Calculated properties

* Li2Tl12TiNb6O24 (C2/m): r²SCAN with independent particles and HSE06's gap ν_d 13.8, polarization anisotropy of the absorption onset 0.25 eV, independent-particle electronic dielectric constant 4.44, maximum theoretical power conversion efficiency (PCE) of a solar absorber layer 500 nm thick 1.6 %, absorption coefficient at 589 nm 0.00 per μm